Simulation summary

Eu₂SF₂ (P-3m1) / r²SCAN+rVV10 / total spin moment 14.0 μB per formula unit
NaRh₂NbO₆ (sodium rhodium niobium oxide) (P2₁2₁2₁) / DFT (r2SCAN) / total spin moment 0.00 μB per formula unit
Ni₂BeSi (nickel beryllium silicide) (P4/mmm) / DFT (r2SCAN) / total spin moment 0.00 μB per formula unit
NaBeN (I41/acd) / DFT (r2SCAN) / total spin moment 0.00 μB per formula unit
URh₂Ge₂ (uranium rhodium germanide) (P4/nmm) / r²SCAN+SOC (remark: not the ground state) / total spin moment 2.43 μB per formula unit
vanadium mononitride (P-62m) / DFT (r2SCAN) / total spin moment 0.00 μB per formula unit
KNiAs (potassium nickel arsenide) (Pnma) / DFT (r2SCAN) (remark: the magnetic order is undecided) / total spin moment 0.31 μB per formula unit
K₂NiTiO₄ (potassium nickel titanium oxide) (Pca2₁) / r²SCAN+U (remark: the magnetic order is undecided) / total spin moment 0.00 μB per formula unit
NbIO₆ (P2₁/c) / r²SCAN+rVV10 / total spin moment 0.00 μB per formula unit
manganese gallium nitride (P4/mmm) / PBEsol+SOC (remark: not the ground state) / total spin moment 0.00 μB per formula unit
Mn-Co-Fe-Ni compound MnCoFe₂Ni₂ (P2/m) / PBEsol+SOC (remark: another spin order may be lower) / total spin moment 7.04 μB per formula unit
(H₃O)Cl₃·H₂O (P2₁/m) / r²SCAN+D4 / total spin moment 0.00 μB per formula unit
Sr2NbO4 (P4/mmm) / DFT (r2SCAN) / total spin moment 0.00 μB per formula unit
K₃BiS₃ (potassium bismuth sulfide) (P2₁3) / r²SCAN+rVV10 / total spin moment 0.00 μB per formula unit
YCrO₂S (Imma) / DFT (r2SCAN) / total spin moment 0.00 μB per formula unit
RbAuCl₃ (rubidium gold chloride) (I4/mmm) / DFT (PBE) / total spin moment 0.00 μB per formula unit